Calculated properties

| Compound | Space group | Theory | Formation energy from the elements [eV per atom] |
|---|---|---|---|
| Ti3HfCN3 | No. 123 | GGA-PBEsol | -1.65 |
| LaRu2 | No. 194 | r²SCAN | -0.12 |